{"compound": "rhombohedral Zn2In2S5", "space_group": "R3m", "method": "r2SCAN+rVV10", "net magnetic moment μ [μB/atom]": 0.00}
{"compound": "orthorhombic BaFe2S3", "space_group": "Amm2", "method": "r²SCAN", "density [g cm⁻³]": 4.26, "cohesive energy per atom [eV/atom]": 4.61}
{"compound": "hexagonal LiSrBi", "space_group": "P63/mmc", "system": "temperature: 600, bands: hse06, carriers: electrons, doping: 19", "method": "AMSET without the carriers' screening of phonons (r2SCAN's bands fitted to HSE06's, with spin-orbit coupling)", "μn at 600 K from AMSET [cm²/(V s)]": 26, "AMSET electron mobility along the second-best axis at 600 K [cm²/(V s)]": 33, "Fröhlich scattering fraction for electrons in the impurity-free crystal at 600 K [%]": 96, "inverse electron lifetime due to polar phonons in the impurity-free crystal at 600 K [per ps]": 176.6, "electron mobility at n = 10¹⁹ cm⁻³ and 600 K (AMSET) [cm²/(V s)]": 25, "AMSET n-type conductivity at 600 K for n = 10¹⁹ cm⁻³ [S/cm]": 40}
{"compound": "orthorhombic BaAcAgO3", "space_group": "Pmmn", "method": "r²SCAN", "net magnetic moment μ [μB/atom]": 0.00}
{"compound": "tetragonal KBa2BiO", "space_group": "P4/mmm", "method": "r2SCAN+rVV10", "volume per atom [Å³/atom]": 30.9}
{"compound": "cubic Rb2MgMnF6", "space_group": "Fm-3m", "method": "r²SCAN", "density [g cm⁻³]": 4.26, "energy above the lowest-energy combination of other phases [meV per atom]": 0, "cohesive energy per atom [eV/atom]": 4.44}
{"compound": "siderite (FeCO3)", "method": "PBE", "largest atomic magnetic moment [Bohr magnetons]": 3.37, "net magnetization [T]": 0.00, "ferromagnetic stabilization energy relative to the lowest competing magnetic order [meV per magnetic atom]": -14, "expt.": "ordered moment 5 μB (calcite type, for Fe, neutron diffraction)"}
{"compound": "tetragonal Tb3Rh2Pd2In", "space_group": "P4/mmm", "method": "a learned potential, quasi-harmonic to first order, on a structure that the potential relaxed and DFT didn't", "thermal expansion coefficient along the c axis at 300 K from a machine-learned potential [10⁻⁶/K]": 12.3}